β-gallium(III) oxide, C_{O}–Fe_{Ga} center; HSE (remark: the host may rearrange around C_O–Fe_Ga(+5); C_O–Fe_Ga(+5) may not be converged); total magnetization for charge state q = +5: 4 μB
monoclinic hafnia, Ca_{Hf}–Ta_{Hf} center; HSE; total magnetization for charge state q = -1: 0 μB; total magnetization for charge state q = -2: 1 μB; total magnetization for charge state q = -3: 2 μB
diamond-cubic germanium, Sn_{Ge} defect; HSE; total magnetization for charge state q = 0: 0 μB
baddeleyite (zirconium dioxide), Si_{Zr}–F_{i} center; HSE (remark: the host may rearrange around Si_Zr–F_i(0); Si_Zr–F_i can rearrange into a lower defect); total magnetization for charge state q = 0: 1 μB
alpha-quartz silica, C_{O}–Cu_{i} center; HSE; total magnetization for charge state q = +2: 1 μB; total magnetization for charge state q = 0: 1 μB; total magnetization for charge state q = -1: 0 μB
c-silicon, V_{Si}–H_{i} center; HSE (remark: another spin is within 0.1 eV); total magnetization for charge state q = -1: 2 μB
rhombohedral perovskite LAO, Ca_{La}–Mg_{Al} center; HSE (remark: the host may rearrange around Ca_La–Mg_Al(+2); a level of Ca_La–Mg_Al may be missing); total magnetization for charge state q = +2: 2 μB
zinc-blende gallium arsenide (F-43m, cubic), In_{Ga}–Si_{Ga} center; HSE; total magnetization for charge state q = +1: 0 μB